Calculated properties

beta-Pt₃Nb; vdW-DF3-opt2; cell volume V (16 atoms): 250.7 Å³
La5YIn2N2 (space group I4/mmm); HISS; volume of the unit cell: 525.9 Å³; number of formula units Z: 2
ZnCdSe₂ (space group No. 160); optB88-vdW; volume of the conventional unit cell (hexagonal axes): 324.4 Å³; number of formula units Z: 3; volume per atom: 27.03 Å³
ordered In₀.₅Ga₀.₅O (space group No. 160); PBE+D4; cell volume V (hexagonal axes): 186.3 Å³; number of atoms in the cell: 12; volume per atom: 15.52 Å³